AMSET without the carriers' screening of phonons (r²SCAN's bands fitted to HSE06's, with spin-orbit coupling) gives Sn<sub>2</sub>SiTe<sub>6</sub> (C2/c) a p-type carrier mobility at 600 K computed with AMSET of 14 cm²/(V s), an AMSET-calculated p-type power factor maximized over carrier concentration at 600 K of 3.1 μW/(cm K²), a Seebeck coefficient calculated with AMSET at 600 K and a hole concentration of 10¹⁹ cm⁻³ of 324 μV K⁻¹, a ZT_max (p-type, T = 600 K, κ<sub>ph</sub> assumed) of 0.17, an AMSET hole mobility along the second-best axis at 600 K of 11 cm²/(V s) and a Fröhlich scattering rate for holes in the pristine material at 600 K of 121.2 per ps.

AMSET without the carriers' screening of phonons (r²SCAN's bands fitted to HSE06's, with spin-orbit coupling) gives ScAsTe<sub>3</sub> (C2/m) (temperature: 600, bands: hse06, carriers: holes, doping: 19) a p-type carrier mobility at 600 K computed with AMSET of 46 cm²/(V s), an AMSET hole mobility along the second-best axis at 600 K of 51 cm²/(V s), a polar optical phonon (POP) fraction of intrinsic hole scattering at 600 K of 93 %, a Fröhlich scattering rate for holes in the pristine material at 600 K of 87.5 per ps, an AMSET carrier mobility at a p-type doping level of 10¹⁹ cm⁻³ and T = 600 K of 41 cm²/(V s) and an AMSET electrical conductivity at 600 K for a hole concentration of 10¹⁹ cm⁻³ of 67 S/cm.